Compound  Space group  Theory  Remark  Result
monoclinic Nb2O12SSi2  Cc  r2SCAN  signs depend on the cell's orientation  d13 (SHG) 0.68 pm/V; d33 (SHG) -0.23 pm/V; d12 (SHG) -0.09 pm/V; d32 (SHG) -0.09 pm/V; d31 (SHG) -0.07 pm/V; d11 (SHG) 0.06 pm/V
tetragonal Ag2CaSiTe4  I-42m  r2SCAN  signs depend on the cell's orientation  d14 (SHG) -60.7 pm/V
defect chalcopyrite HgGa2Te4  I-4  r2SCAN  signs depend on the cell's orientation  d14 (SHG) 139 pm/V; d31 (SHG) -31.3 pm/V
monoclinic As3SbSi2Zn2  C2  r2SCAN  signs depend on the cell's orientation  d23 (SHG) -90.2 pm/V; d16 (SHG) 86.0 pm/V; d14 (SHG) -76.3 pm/V; d22 (SHG) -14.3 pm/V
half-Heusler NbRuSb  -  r2SCAN  signs depend on the cell's orientation  d14 (SHG) 84.4 pm/V
tetragonal AgAl2CuS4  I-42m  r2SCAN  signs depend on the cell's orientation  d14 (SHG) 5.30 pm/V
orthorhombic BrNZn2  Pna2_1  r2SCAN  signs depend on the cell's orientation  d33 (SHG) -3.58 pm/V; d32 (SHG) 1.80 pm/V; d31 (SHG) 1.23 pm/V
orthorhombic NbPt2ScSn2  Pmn2_1  r2SCAN  signs depend on the cell's orientation  d33 (SHG) -22.7 pm/V; d32 (SHG) -18.5 pm/V; d31 (SHG) -15.6 pm/V
triclinic lanthanum pyrosilicate (La2Si2O7)  P1  r2SCAN  signs depend on the cell's orientation  d16 (SHG) -0.18 pm/V; d32 (SHG) 0.16 pm/V; d13 (SHG) -0.02 pm/V; d14 (SHG) 0.00 pm/V
B2AsP  I-42d  r2SCAN  signs depend on the cell's orientation  d14 (SHG) 12.6 pm/V
stannite copper cadmium germanium sulfide  -  r2SCAN  signs depend on the cell's orientation  d14 (SHG) -48.8 pm/V
triclinic O6Sb2TiZn  P1  r2SCAN  signs depend on the cell's orientation  d11 (SHG) -9.10 pm/V; d32 (SHG) -7.32 pm/V; d31 (SHG) -4.36 pm/V; d22 (SHG) 3.46 pm/V; d16 (SHG) 2.18 pm/V; d33 (SHG) 1.86 pm/V
orthorhombic BeSiN2  Pna21  r2SCAN  signs depend on the cell's orientation  d31 (SHG) -1.09 pm/V; d32 (SHG) -1.02 pm/V; d33 (SHG) -0.44 pm/V
cubic ordered Mg0.125Cd0.875Te  F-43m  r2SCAN  signs depend on the cell's orientation  d14 (SHG) 54.8 pm/V
Li2O2  P-62m  r2SCAN  signs depend on the cell's orientation  d11 (SHG) -0.39 pm/V
Cs2LiVO4  Cmc21  r2SCAN  signs depend on the cell's orientation  d31 (SHG) 2.94 pm/V; d33 (SHG) -2.06 pm/V; d32 (SHG) -0.75 pm/V